First-principles data

compound & space group & case & theory & result & measured \\
\hline
Pd8Au2Te (palladium gold telluride) & Immm & - & HSE & calculated electronic band gap E_g with SOC included 0.00 eV & - \\
Fe2PtGe (iron platinum germanide) & P4/mmm & - & r²SCAN & calculated electronic band gap E_g with SOC included 0.00 eV & - \\
Ba15MgZr12Ti4O48 & Cm & - & r2SCANh & calculated electronic band gap E_g with SOC included 4.06 eV; theoretical density 6.03 g/cm^3; energy relative to competing phases 34 meV/atom & - \\
LuCu6O8I & Fm-3m & - & r²SCAN & calculated electronic band gap E_g with SOC included 0.00 eV & - \\
La8Sb5Te & I-4 & - & r2SCAN+rVV10 & calculated electronic band gap E_g with SOC included 0.00 eV & - \\
Rb2CrSnBr6 (rubidium chromium tin bromide) & I4/mmm & - & r2SCAN+U+rVV10 & calculated electronic band gap E_g with SOC included 0.00 eV & - \\
FeIr3Al4 & I4/mmm & - & r²SCAN & calculated electronic band gap E_g with SOC included 0.00 eV & - \\
titanium(IV) sulfide (TiS2) & P63/mmc & - & HSE & calculated electronic band gap E_g with SOC included 0.55 eV & TiS2 (CdI2 type, P-3m1): band gap = 0.3 eV (single crystal) \\
Ga0.896In0.104Se & R3m & randomly substituted solid solution & HSE & calculated electronic band gap E_g with SOC included 1.73 eV; calculated band gap bowing parameter 0.30 eV & - \\
Ag0.1Cu0.9AlO2 & R-3m & random alloy & HSE & calculated electronic band gap E_g with SOC included 3.35 eV & - \\
PdTe2 & P-3m1 & - & HSE & calculated electronic band gap E_g with SOC included 0.00 eV & band gap = 0 eV (C6, a metal, no gap) \\
InRhO3 & R-3c & randomly substituted solid solution & HSE & calculated electronic band gap E_g with SOC included 2.69 eV & - \\
NbW2Se2S4 & R3m & - & r2SCAN+rVV10 & calculated electronic band gap E_g with SOC included 0.00 eV & - \\
LaAuAs (lanthanum gold arsenide) & Cm & - & HSE & calculated electronic band gap E_g with SOC included 0.00 eV & - \\
LaRhPtAl5 intermetallic & Imm2 & - & r²SCAN & calculated electronic band gap E_g with SOC included 0.00 eV & - \\
PdCuSb2 & P-3m1 & - & r²SCAN & calculated electronic band gap E_g with SOC included 0.00 eV & - \\